compound & space group & theory & result \\
\hline
Ca3YRhO6 & R-3c, no. 167 & r2SCAN & hole Fröhlich parameter αh 4.71; binding energy of the hole polaron 291 meV; m_pol (holes) 14 m0; mean polar LO phonon energy 58 meV \\
BaLa4Si3O13 & P63, no. 173 & r2SCAN & hole Fröhlich parameter αh 8.07; mean polar LO phonon energy 45 meV \\